Calculations on Cu3RhF8 (P1) with r²SCAN+U yield a valence band edge splitting ΔE_v between spin channels of 1.16 eV and a conduction band edge splitting ΔE_c between spin channels of 1.25 eV. With r2SCAN, we obtain for tetragonal Cd6In(112) surface (P4/mmm, No. 123) a work function Φ of 4.0 eV. With r2SCAN, we obtain for orthorhombic NaGaOSe (Pmc2_1, No. 26) an average Bader charge of Na of 0.87 e, an average Bader charge of Ga of 1.54 e, an average Bader charge of O of -1.36 e and an average Bader charge of Se of -1.04 e. Calculations on CaNi5As2 (Immm) with r2SCAN yield a ρλ along the worst axis of 17.9 ×10⁻¹⁶ Ω m² and a current spin polarization of 27 %. With r²SCAN with HSE06 band edges, we obtain for the Au interstitial (Au_{i}) in B-Ta2O5 (C2/c, No. 15) (in the growth environment that most promotes this defect) (remark: further charges may be stable) a defect formation energy at the valence band maximum (q = +4) of -4.08 eV, a defect formation energy at the valence band maximum (q = +3) of -2.83 eV, a defect formation energy at the valence band maximum (q = +2) of -0.83 eV and a defect formation energy at the valence band maximum (q = +1) of 0.67 eV. Calculations on P4S3 (Pnma) with r²SCAN+rVV10 yield an energy above the hull (EAH) of 4 meV/atom, an E_coh of 3.50 eV atom⁻¹ and a density of 2.15 g cm⁻³. In the lab, P4S3 (phase not stated) shows a density of 2.03 g/cm³ (290 K, orthorhombic). With vdW-DF-C09, we obtain for tetragonal Ti4Mn (I4/m, No. 87) (fixed Ti4Mo cell) a DOS near E_F (about ±0.2 eV) of 1.493 states/eV per atom. Calculations on Y3IrGa3 (C2/m) with r2SCAN yield an average Bader charge of Y of 1.64 e, an average Bader charge of Ir of -1.85 e and an average Bader charge of Ga of -1.02 e. With PBEsol, we obtain for tetragonal Ag2Zn2Sn(100) surface (P4/mbm, No. 127) (slab thickness = 7.8 Å) an average nearest-neighbor distance of 2.693 angstrom, a slab thickness between the outermost nuclei of 6.370 angstrom and a minimum interatomic distance of 2.595 angstrom. Calculations on valence-band holes in monoclinic ZrMoO5 (C2/c, No. 15) with r²SCAN with spin–orbit coupling yield a Seebeck coefficient at 600 K and a carrier concentration of 1e+18 cm⁻³ of 726 uV/K, a Seebeck coefficient at 600 K and a carrier concentration of 1e+19 cm⁻³ of 527 uV/K, a Seebeck coefficient at 600 K and a carrier concentration of 1e+20 cm⁻³ of 328 uV/K and a Seebeck coefficient at 600 K and a carrier concentration of 1e+21 cm⁻³ of 118 uV/K. With r2SCAN, we obtain for orthorhombic Nb2CoSi2 (Immm, No. 71) a modulus of rigidity (G) of 137 GPa, a Young's modulus E of 339 GPa, a Poisson's ratio ν of 0.24, a density of 7.12 g cm⁻³, a bulk modulus of 215 GPa and a universal anisotropy index (5G_V/G_R + K_V/K_R − 6) of 0.22. With phonons at Γ and the response to a field (r²SCAN), we obtain for ZrCuSiAs-type LaZnAsO (temperature: 300, bands: hse06, carriers: electrons, doping: 19) a DC dielectric constant specified in the AMSET settings of 24.1 and an effective polar-mode energy E_po of 33 meV.